LaTiBiO6 (P312), on the lattice of LaZrBiO6 / GGA-PBEsol / lowest optical phonon at the zone centre (negative if imaginary): 53.77 cm⁻¹